DFT results

Calculations on Pnma YF3(101) on Im-3m Fe(110) with r²SCAN+rVV10 (remark: this method missed its lab check) yield a bulk static dielectric constant of the film material along the film normal of 11.8 and a bulk high-frequency dielectric constant of the film material along the film normal of 2.56. With r2SCAN meta-GGA, we obtain for Ba3MgIr2O9 (P-3m1) a 298 K rms displacement ⟨u_c²⟩^(1/2) of barium atoms of 0.072 Å, a r.m.s. amplitude of thermal vibration of Ba transverse to the c-axis at T = 298 K of 0.073 Å, a 298 K rms displacement ⟨u_c²⟩^(1/2) of magnesium atoms of 0.074 Å, a r.m.s. amplitude of thermal vibration of Mg transverse to the c-axis at T = 298 K of 0.074 Å, a 298 K rms displacement ⟨u_c²⟩^(1/2) of iridium atoms of 0.049 Å and a r.m.s. amplitude of thermal vibration of Ir transverse to the c-axis at T = 298 K of 0.050 Å.